Computed values

1. tetragonal Th$_{2}$N$_{2}$Te (space group I4/mmm): DFT-PBE total spin moment 0.00 μB per formula unit
2. cubic ZnPt$_{6}$Mn (space group Fm$\bar{3}$m): DFT (r2SCAN) total spin moment 0.00 μB per formula unit
3. tetragonal UPTe (space group I4/mmm): MVS (remark: other calculations of this phase find no net moment) total spin moment 1.81 μB per formula unit
4. tetragonal VZrSbO$_{7}$ (space group P4$_{2}$/mmc): r2SCAN+rVV10 total spin moment 0.00 μB per formula unit
5. monoclinic CoNiK$_{2}$Cl$_{6}$ (space group P2$_{1}$/c): r2SCAN+U+rVV10 total spin moment 0.00 μB per formula unit
6. cubic ScRb$_{3}$Cl$_{6}$ (space group Fm$\bar{3}$m): r2SCAN+rVV10 total spin moment 0.00 μB per formula unit
7. rhombohedral AlNi$_{2}$Fe$_{6}$ (space group R$\bar{3}$): DFT (r2SCAN) total spin moment 17.17 μB per formula unit
8. cubic perovskite FeSrO$_{3}$ (space group Pm$\bar{3}$m): DFT-PBE (remark: doubtful: the k-mesh, or the interpolation on it, may be too coarse) total spin moment 3.46 μB per formula unit
9. cubic Pu$_{3}$RbF$_{10}$ (space group Fm$\bar{3}$m): DFT (r2SCAN) total spin moment 10.00 μB per formula unit
10. monoclinic Ti$_{3}$La$_{3}$O$_{8}$Se$_{2}$ (space group P2$_{1}$/m): r2SCAN+U total spin moment 0.00 μB per formula unit
11. hexagonal TiSe (space group P6$_{3}$/mmc): DFT (r2SCAN) total spin moment 0.00 μB per formula unit
12. Ca3NF3 (space group Pm-3m): hybrid DFT (HSE06) total spin moment 0.00 μB per formula unit
13. orthorhombic AlCuTi (space group Imma): optB86b-vdW total spin moment 0.95 μB per formula unit
14. monoclinic Cu$_{5}$Co (space group P2/m): DFT-PBEsol (remark: another spin order may be lower) total spin moment 1.29 μB per formula unit
15. tetragonal Ga$_{2}$Se$_{3}$ (space group I4$_{1}$md): r2SCANh total spin moment 0.00 μB per formula unit
16. monoclinic MnSbO$_{2}$At (space group P2$_{1}$/m): r2SCAN+rVV10 total spin moment 0.00 μB per formula unit